Calculated properties

compound  symmetry  theory  majority-minus-minority spin polarisation of the current [%]  ħω_p (minimum over directions) [eV]  maximum plasma frequency over all directions [eV]  ρ × λ [10⁻¹⁶ Ω m²]  (ρλ)_min (best transport axis) [10⁻¹⁶ Ω m²]  resistivity times electron mean free path along the axis where the product is largest [10⁻¹⁶ Ω m²]
ZnAl3  Pm-3m  r²SCAN  0.00  12.17  12.17  5.5  5.5  5.5